Computed values

TiNb2B6 in R-3m
functional: PET-OMAD-S (machine-learned potential)
bulk modulus: 237 GPa

Bi1 Mg1 Po1 in R-3m
functional: DFT-HSE06
calculated band gap: 0.0 eV

Pd5 Ti1 in Cmmm
functional: DFT-r2SCAN
energy of formation: -0.5 eV/atom

Al1 Co3 Lu2 in R-3m
functional: DFT-r2SCAN
remark: the magnetic order is undecided
largest atomic moment: 1.61 μB
magnetisation: 0.48 T
size of the spin polarisation at Fermi level: 28 %
lead of parallel spins over the best other order: 2 meV per magnetic atom